Simulation summary

r²SCAN+rVV10 run on La2FeRhTe6 [Cmcm] finished: cell volume = 2288 Å³, number of atoms in the cell = 80
PET-MAD-S 1.6 (machine-learned potential) run on Na5Li [P-3m1, trigonal] finished: cell volume (6 atoms) = 211.7 Å³
r²SCAN+U run on Fe3TiO6 [P1, triclinic] finished: cell volume (10 atoms) = 103.6 Å³
r2SCAN run on Sc3Se2 [R-3m, rhombohedral] finished: cell volume (hexagonal axes) = 328.1 Å³, number of formula units Z = 3